CdGeN2 (I-42d) (temperature: 300) was studied in PBEsol, where its lattice thermal conductivity enhancement on complete isotopic purification at 300 K (PBEsol) equals 4.7 %.